wurtzite HgTe was studied in r²SCAN, where its unit cell volume (Z = 2) equals 142.5 Å³ and its volume per atom equals 35.63 Å³.

LiAlSi2O6 in C2/c was studied in PBE+D3, where its volume of the unit cell equals 393.2 Å³, its number of atoms in the cell equals 40 and its volume per atom equals 9.830 Å³.

NiRu in P4/mmm was studied in r²SCAN, where its unit-cell volume (Z = 1) equals 24.17 Å³ and its volume per atom equals 12.08 Å³.

LaMnSb2 in P4/nmm was studied in r2SCAN+rVV10, where its volume of the conventional unit cell (Z = 2) equals 210.9 Å³.

KCu3O2 in P-3m1 was studied in MACE-MPA-0 (machine-learned potential), where its volume of the unit cell equals 116.3 Å³, its number of atoms in the cell equals 6 and its volume per atom equals 19.39 Å³.

Within HSE, Mn3Ga in Fm-3m is found to have a cell volume V of 256.0 Å³, a number of atoms in the cell of 16 and a volume per atom of 16.00 Å³.

stannite Cu2ZnGeTe4 was studied in PBE+D3, where its conventional cell volume equals 438.5 Å³ and its number of formula units Z equals 2.

Pd5AuP in P4/mmm was studied in r²SCAN, where its unit-cell volume (7 atoms) equals 107.6 Å³.

Within r²SCAN, chalcopyrite CuAlS2 in I-42d is found to have a volume of the unit cell (16 atoms) of 293.2 Å³.

TaMn2 Laves phase was studied in rVV10, where its cell volume equals 160.9 Å³, its number of formula units Z equals 4 and its volume per atom equals 13.41 Å³.

Zr2Rh2AsP in P-4m2 was studied in r²SCAN, where its cell volume V equals 108.9 Å³, its number of formula units Z equals 1 and its volume per atom equals 18.15 Å³.

Within GGA-PBEsol, HfTiN2 in P-3m1 is found to have a unit cell volume of 43.25 Å³ and a number of formula units Z of 1.

Within r²SCAN, InVNAs in P3m1 is found to have a cell volume V (4 atoms) of 73.17 Å³ and a volume per atom of 18.29 Å³.

La2AgAuIn2Ga4 in C2 was studied in r2SCAN+SOC, where its unit cell volume equals 442.6 Å³ and its number of formula units Z equals 2.

Within r2SCAN+rVV10, InAl2As3 in Cc is found to have a unit cell volume (24 atoms) of 583.9 Å³.

Within PET-OMat-S (machine-learned potential), Cu2Sn3 in P6_3/mmc is found to have a volume of the unit cell of 211.7 Å³ and a number of atoms in the cell of 10.

Within MACE-MPA-0+D3(BJ) (machine-learned potential), zinc blende BeS is found to have a volume of the unit cell (Z = 4) of 111.6 Å³.

Within r2SCAN+SOC, IrCu in Fddd is found to have a volume of the unit cell of 208.1 Å³ and a number of atoms in the cell of 16.

GeSb2O7 in C2/c was studied in r²SCAN, where its volume of the conventional unit cell equals 432.0 Å³ and its number of atoms in the cell equals 40.

Ta2CuCS2 in P3m1 was studied in TPSS, where its unit-cell volume equals 88.18 Å³ and its number of atoms in the cell equals 6.

Ca2SbVO6 in I4/m was studied in GGA-PBE, where its cell volume V equals 241.5 Å³, its number of formula units Z equals 2 and its volume per atom equals 12.08 Å³.

Within PET-OMat-S (machine-learned potential), PtSn4 in Ccce is found to have a cell volume V of 496.9 Å³ and a number of atoms in the cell of 20.

perovskite Mn2SbFeO6 was studied in PBE+U, where its conventional cell volume equals 224.0 Å³ and its number of formula units Z equals 2.

Within PBE+D3(BJ), 3C-SiC is found to have a unit cell volume of 83.47 Å³ and a number of formula units Z of 4.